Computed values

Compound & Symmetry & Theory & Result \\
\hline
Ga3ScO6 & #187 & DFT (r2SCAN) & volume of the conventional unit cell 109.6 Å³; number of formula units Z 1 \\
InRhCa2Sr & #123 & DFT (r2SCAN) & volume of the conventional unit cell (5 atoms) 156.8 Å³ \\
Ti2CaSrN4 & #99 & DFT (PBEsol) & volume of the conventional unit cell (8 atoms) 109.9 Å³; volume per atom 13.74 Å³ \\
Hg4SSeTe2 & #10 & DFT (PBE) & volume of the conventional unit cell 208.2 Å³; number of atoms in the cell 8 \\
IF & #15 & DFT (r2SCAN) & volume of the conventional unit cell 230.2 Å³; number of formula units Z 4 \\
TaPt2Se4Te2 & C2/m & DFT (PBEsol) & volume of the conventional unit cell 420.6 Å³; number of atoms in the cell 18 \\
hcp Cd & P63/mmc & DFT (PBEsol) & volume of the conventional unit cell (2 atoms) 41.58 Å³ \\
NbHfLuO6 & #7 & DFT (PBE) & volume of the conventional unit cell (Z = 2) 219.4 Å³; volume per atom 12.19 Å³ \\